DFT results

When Ge1 Ta8 (I4/mmm) is calculated with HISS, the conventional cell volume (18 atoms) is 318.9 Å³ and the volume per atom is 17.71 Å³.
We ran PET-OMat-S (machine-learned potential) on BaZn2AlSn (Fmm2) and found that its unit-cell volume is 495.5 Å³ and its number of formula units Z is 4.
When Ti3S4Te2 (C2/m) is calculated with HSE06+D3(BJ), the volume of the conventional unit cell is 377.7 Å³, the number of formula units Z is 2 and the volume per atom is 20.98 Å³.
When Al2 Cu4 Sc1 Zn1 (R-3m) is calculated with r2SCAN, the cell volume (hexagonal axes) is 335.3 Å³ and the number of formula units Z is 3.
We ran r2SCAN+rVV10 on Li2 Mg6 N7 Sr4 (P3m1) and found that its cell volume (19 atoms) is 286.9 Å³.
We ran r2SCAN on Au1 Pt1 Y2 (P4/mmm) (remark: doubtful: two programs disagree under PBEsol) and found that its volume of the conventional unit cell is 88.34 Å³ and its number of atoms in the cell is 4.
When H1 Na1 Te1 (P4/nmm) is calculated with SevenNet-l3i5+D3(BJ) (machine-learned potential), the unit cell volume (6 atoms) is 139.5 Å³.
When Co1 Mn1 S1 (F-43m) is calculated with PBEsol, the volume of the conventional unit cell is 152.8 Å³ and the number of formula units Z is 4.
When C5 Si5 Sn2 (Cm) is calculated with r2SCAN, the unit cell volume is 438.2 Å³, the number of atoms in the cell is 24 and the volume per atom is 18.26 Å³.
When AlRhF6 (R-3) is calculated with r2SCAN, the volume of the unit cell (hexagonal axes, Z = 3) is 266.7 Å³.
We ran HSE06 on Al3 C3 Hf1 Si1 (R3m) and found that its unit cell volume (hexagonal axes, 24 atoms) is 293.7 Å³ and its volume per atom is 12.24 Å³.
We ran PBEsol on Mo1 W1 (Cmm2) and found that its cell volume is 186.5 Å³ and its number of atoms in the cell is 12.
We ran revTPSS on cubic barium zirconate (Pm-3m) and found that its unit cell volume is 74.55 Å³ and its number of formula units Z is 1.
When Hf1 O4 Sn1 (Cmmm) is calculated with PBE, the conventional cell volume is 152.6 Å³ and the number of formula units Z is 2.
We ran r2SCAN+rVV10 on Bi1 Cl6 In2 Li1 (P21/c) and found that its unit cell volume is 535.8 Å³, its number of atoms in the cell is 20 and its volume per atom is 26.79 Å³.
We ran HSE06 on Cr1 Ir6 Ta1 (P4/mmm) and found that its cell volume (8 atoms) is 113.9 Å³.